DFT results

formula; space group; functional; E_form [eV atom⁻¹]
NiHfS3; P3m1; r²SCAN+rVV10; -1.26
Th3P4-type zirconium(IV) nitride; -; BEEF-vdW; -1.44